Sr₂Li₂CoO₂S₂ in I4/mmm was studied in MACE-MPA-0 (machine-learned potential) (remark: doubtful: it relaxed to a cell whose proportions differ from the given one's by over 8%), where its unit cell volume equals 290.6 Å³ and its number of atoms in the cell equals 18.
Within PET-OMat-S (machine-learned potential), In₅P₂As₃ in R3m is found to have a cell volume V (hexagonal axes) of 850.4 Å³, a number of formula units Z of 3 and a volume per atom of 28.35 Å³.
Within PET-OMAD-S (machine-learned potential), NiCuAl₂ in P4/mmm is found to have a unit cell volume (Z = 1) of 49.05 Å³ and a volume per atom of 12.26 Å³.
FeMoSi₂ in P2₁ was studied in PET-OMat-S (machine-learned potential), where its cell volume V equals 103.6 Å³ and its number of formula units Z equals 2.
Within r²SCAN, ZrTi₂O₆ in Cmc2₁ is found to have a unit cell volume (Z = 8) of 898.6 Å³.
Within PET-OMAD-S (machine-learned potential), MgSc₂Zn in P4/mmm is found to have a cell volume V of 81.28 Å³ and a number of formula units Z of 1.
Within MACE-MPA-0 (machine-learned potential), BaAs₂P in C2/m is found to have a unit cell volume (16 atoms) of 437.6 Å³.
CoPdNi4 in F-43m was studied in MACE-MPA-0 (machine-learned potential), where its cell volume equals 292.5 Å³ and its number of atoms in the cell equals 24.
C₄Si in R3̄m was studied in PBEsol, where its cell volume (hexagonal axes, Z = 6) equals 225.8 Å³.
Sc₃Ni₂Si₄ in Pnma was studied in r²SCAN, where its volume of the conventional unit cell (Z = 4) equals 550.4 Å³.
In7Te8Cl5 in P1 was studied in r2SCAN+rVV10, where its unit cell volume equals 670.4 Å³ and its number of formula units Z equals 1.
Within SevenNet-0 (machine-learned potential), Ti₂Nb₂Co₅Ni in P4/mmm is found to have a volume of the unit cell (Z = 1) of 132.6 Å³ and a volume per atom of 13.26 Å³.